Calculated properties

r²SCAN+D3(BJ)-ATM run on chalcopyrite Ga2PAs (space group I-42d) finished: cell volume = 339.4 Å³, number of formula units Z = 4